Computed values

Formula	Space group	Method	Result
Mo₄ReN₃	P3m1, no. 156	r²SCAN	volume of the unit cell 90.96 Å³; number of formula units Z 1; volume per atom 11.37 Å³
Hf₂Mn	I4/mmm, no. 139	AM05	volume of the unit cell 102.7 Å³; number of atoms in the cell 6
NbMnRuZn	F-43m, no. 216	r²SCAN	volume of the unit cell 233.4 Å³; number of atoms in the cell 16
Y₂VAsO₈	I-4m2, no. 119	LDA	volume of the unit cell 307.3 Å³; number of formula units Z 2
W3Mo4	I4/mmm	GGA-PBEsol	volume of the unit cell 216.8 Å³; number of formula units Z 2
NaCu₂S₂	P-3m1, no. 164	r²SCAN	volume of the unit cell 84.85 Å³; number of atoms in the cell 5
V₃GaC₂	P6₃/mmc, no. 194	GGA-PBEsol	volume of the unit cell (12 atoms) 127.5 Å³
TiHfO₄	Cmmm, no. 65	LDA	volume of the unit cell 133.1 Å³; number of formula units Z 2
Y₂Sc₂CSn₂	I4/mmm, no. 139	GGA-PBEsol	volume of the unit cell (Z = 2) 312.4 Å³
Sc₃GaAl₂P₆	C222, no. 21	HSE	volume of the unit cell (Z = 2) 490.1 Å³
TiMo₅Ge₂	P-4m2, no. 115	r²SCAN+SOC	volume of the unit cell 120.2 Å³; number of formula units Z 1; volume per atom 15.02 Å³
BaCuB2O5	C2	GGA-PBE	volume of the unit cell (18 atoms) 246.6 Å³